CaMg2Sb2 (P-3m1), pressurized to 6 GPa
functional: PET-OMAD-S (machine-learned potential)
lowest q = 0 optical phonon frequency ν_opt (minus sign if imaginary): 90.47 cm-1
average linear CTE at 300 K: 10.44 ppm/K
linear thermal expansivity normal to the c-axis at 300 K: 4.854 ppm/K
c-axis coefficient of thermal expansion (CTE) at 300 K: 21.61 ppm/K
mean Gruneisen parameter ⟨γ⟩ (300 K): 1.275
molar heat capacity at constant pressure and 300 K: 117.40 J/(mol K)

Mo2RhNi (P4/mmm)
functional: PBEsol
lowest q = 0 optical phonon frequency ν_opt (minus sign if imaginary): 149.9 cm-1
average linear CTE at 300 K: 7.511 ppm/K
mean Gruneisen parameter ⟨γ⟩ (300 K): 2.135
molar heat capacity at constant pressure and 300 K: 97.24 J/(mol K)
entropy at 298.15 K: 122.68 J/(mol K)

AlBNP (Pmc21)
functional: r2SCAN
lowest q = 0 optical phonon frequency ν_opt (minus sign if imaginary): 173.6 cm-1
average linear CTE at 300 K: 3.789 ppm/K
mean Gruneisen parameter ⟨γ⟩ (300 K): 0.852
molar heat capacity at constant pressure and 300 K: 64.40 J/(mol K)
entropy at 298.15 K: 47.60 J/(mol K)

MgCu2SnTe4 (I-42m)
functional: r2SCAN
lowest q = 0 optical phonon frequency ν_opt (minus sign if imaginary): 47.10 cm-1
average linear CTE at 300 K: 8.567 ppm/K
mean Gruneisen parameter ⟨γ⟩ (300 K): 0.934
molar heat capacity at constant pressure and 300 K: 193.36 J/(mol K)
entropy at 298.15 K: 333.76 J/(mol K)

AuCuSn (F-43m)
functional: r2SCAN
lowest q = 0 optical phonon frequency ν_opt (minus sign if imaginary): 100.0 cm-1
average linear CTE at 300 K: 17.87 ppm/K
mean Gruneisen parameter ⟨γ⟩ (300 K): 2.508
molar heat capacity at constant pressure and 300 K: 76.32 J/(mol K)
entropy at 298.15 K: 136.29 J/(mol K)

CNNbZr (P4/mmm)
functional: PBEsol
lowest q = 0 optical phonon frequency ν_opt (minus sign if imaginary): 200.2 cm-1
average linear CTE at 300 K: 6.000 ppm/K
linear thermal expansivity normal to the c-axis at 300 K: 5.569 ppm/K
c-axis coefficient of thermal expansion (CTE) at 300 K: 6.863 ppm/K
mean Gruneisen parameter ⟨γ⟩ (300 K): 1.859
molar heat capacity at constant pressure and 300 K: 77.88 J/(mol K)

BCaNNi (P4/nmm)
functional: PBEsol
lowest q = 0 optical phonon frequency ν_opt (minus sign if imaginary): 144.7 cm-1
average linear CTE at 300 K: 9.746 ppm/K
mean Gruneisen parameter ⟨γ⟩ (300 K): 1.462
molar heat capacity at constant pressure and 300 K: 78.36 J/(mol K)
entropy at 298.15 K: 74.56 J/(mol K)

AsRuTa (F-43m)
functional: PET-OMAD-S (machine-learned potential)
lowest q = 0 optical phonon frequency ν_opt (minus sign if imaginary): 172.7 cm-1
average linear CTE at 300 K: 7.262 ppm/K
mean Gruneisen parameter ⟨γ⟩ (300 K): 1.681
molar heat capacity at constant pressure and 300 K: 71.01 J/(mol K)
entropy at 298.15 K: 95.37 J/(mol K)

N5Sc4Y (Immm)
functional: PBEsol
lowest q = 0 optical phonon frequency ν_opt (minus sign if imaginary): 154.7 cm-1
average linear CTE at 300 K: 8.431 ppm/K
mean Gruneisen parameter ⟨γ⟩ (300 K): 1.867
molar heat capacity at constant pressure and 300 K: 197.2 J/(mol K)
entropy at 298.15 K: 169.2 J/(mol K)

P2V (C2/m)
functional: PBEsol
lowest q = 0 optical phonon frequency ν_opt (minus sign if imaginary): 220.6 cm-1
average linear CTE at 300 K: 6.508 ppm/K
mean Gruneisen parameter ⟨γ⟩ (300 K): 1.252
molar heat capacity at constant pressure and 300 K: 62.79 J/(mol K)
entropy at 298.15 K: 55.38 J/(mol K)

Al5Ni (P4/mmm)
functional: PBEsol
lowest q = 0 optical phonon frequency ν_opt (minus sign if imaginary): 77.29 cm-1
average linear CTE at 300 K: 16.58 ppm/K
mean Gruneisen parameter ⟨γ⟩ (300 K): 1.918
molar heat capacity at constant pressure and 300 K: 140.76 J/(mol K)
entropy at 298.15 K: 156.90 J/(mol K)

Al5TaTi2 (I4/mmm)
functional: PBEsol
lowest q = 0 optical phonon frequency ν_opt (minus sign if imaginary): 132.3 cm-1
average linear CTE at 300 K: 9.629 ppm/K
mean Gruneisen parameter ⟨γ⟩ (300 K): 1.552
molar heat capacity at constant pressure and 300 K: 182.64 J/(mol K)
entropy at 298.15 K: 197.60 J/(mol K)